Calculated properties

Crystal & Space group & Theory & Result \\
\hline
DyNbO$_{4}$ (dysprosium niobate) & C2/c & HSE06 & unit-cell volume 293.3 Å³; number of formula units Z 4 \\
cubic Heusler Ni$_{2}$MnGa & - & r2SCAN0 & unit cell volume 198.7 Å³; number of formula units Z 4 \\
Ag$_{2}$MnGeSe$_{4}$ & I$\bar{4}$2m & HSE06 & conventional cell volume (Z = 2) 415.1 Å³; volume per atom 25.94 Å³ \\
Hg$_{3}$Mo$_{2}$O$_{8}$ & C2/m & r2SCAN+D4 & conventional cell volume 452.4 Å³; number of formula units Z 2; volume per atom 17.40 Å³ \\
MgCd$_{7}$SeTe$_{7}$ & Pmm2 & r²SCAN & conventional cell volume 546.9 Å³; number of formula units Z 1 \\
AuSi & Immm & MACE-MPA-0 (machine-learned potential) & unit cell volume (8 atoms) 150.8 Å³ \\
YAl$_{2}$InN$_{4}$ & I$\bar{4}$m2 & PET-MAD-S 1.6 (machine-learned potential) & volume of the conventional unit cell 178.8 Å³; number of atoms in the cell 16 \\
LiFe6Ge4 & R-3m & PBEsol & unit cell volume (hexagonal axes) 407.9 Å³; number of formula units Z 3 \\
SrCuMg$_{30}$O$_{32}$ & P4/mmm & r2SCAN+U & cell volume 613.1 Å³; number of atoms in the cell 64; volume per atom 9.580 Å³ \\
2H-tin disulfide & - & rev-vdW-DF2 & unit cell volume 69.30 Å³; number of atoms in the cell 3 \\
TaMo$_{3}$ & Pm$\bar{3}$m & MACE-MPA-0 (machine-learned potential) & cell volume V (4 atoms) 68.15 Å³ \\
cubic strontium fluoride & - & PET-MAD-S 1.6 (machine-learned potential) & cell volume V 194.6 Å³; number of formula units Z 4 \\
Cu$_{4}$Al$_{7}$GeO$_{16}$ & P2/m & r2SCAN+U & volume of the unit cell 266.3 Å³; number of atoms in the cell 28 \\
FeIn$_{7}$V$_{8}$O$_{28}$ & P1 & r2SCAN+U & unit cell volume (44 atoms) 586.1 Å³ \\
PtRh$_{3}$ & Pmm2 & r²SCAN & cell volume (4 atoms) 56.70 Å³ \\
CeRh$_{3}$ & Pm$\bar{3}$m & optB88-vdW & volume of the conventional unit cell (Z = 1) 67.12 Å³ \\
TaNbWP3 & Amm2 & r²SCAN & unit-cell volume 368.8 Å³; number of formula units Z 4 \\
SrCuO2 & Cmcm & r2SCAN+D3(BJ) & conventional cell volume (16 atoms) 224.6 Å³ \\
Mo$_{2}$S$_{3}$Te & Pmn2$_{1}$ & PBE+D3(BJ) & cell volume (12 atoms) 228.5 Å³ \\
SrCuAs & P$\bar{6}$m2 & PET-OMat-S (machine-learned potential) & unit cell volume (Z = 1) 68.60 Å³ \\
SnGe5Se6 & P2/m & PET-OMat-S (machine-learned potential) & conventional cell volume 283.2 Å³; number of atoms in the cell 12 \\
Sn$_{3}$GeTe$_{4}$ & Pm$\bar{3}$m & PET-OMat-S (machine-learned potential) & conventional cell volume 252.3 Å³; number of formula units Z 1 \\
Co$_{3}$Pd & P6$_{3}$/mmc & r²SCAN & conventional cell volume 95.12 Å³; number of formula units Z 2 \\
ErGa3 & Pm-3m & PBE & volume of the unit cell 76.80 Å³; number of atoms in the cell 4 \\